{"compound": "kesterite Cu₂ZnSnS₄", "system": "Sn 3d core level, reference: white tin, in space group 141", "method": "r²SCAN", "binding energy relative to the valence band maximum [eV]": 486.39, "core-level binding energy shift [eV]": 1.49, "initial-state contribution to the core-level shift [eV]": 0.81, "screening contribution to the core-level shift [eV]": 0.68}